DFT results

| formula | symmetry | method | result |
|---|---|---|---|
| beta-Zr | Im-3m | DFT-r2SCAN | unit-cell volume 45.93 Å³; number of atoms in the cell 2; volume per atom 22.97 Å³ |
| B$_{2}$Ga$_{2}$O$_{7}$Sr | R32, #155 | DFT-r2SCAN | unit-cell volume (hexagonal axes) 527.0 Å³; number of atoms in the cell 36 |
| Zn8BN | P3m1 | DFT-PBEsol | cell volume (Z = 1) 137.1 Å³; volume per atom 13.71 Å³ |
| Pb$_{2}$Rb$_{2}$S$_{3}$ | I2$_{1}$3, #199 | DFT-PBEsol | unit cell volume 1006 Å³; number of formula units Z 4 |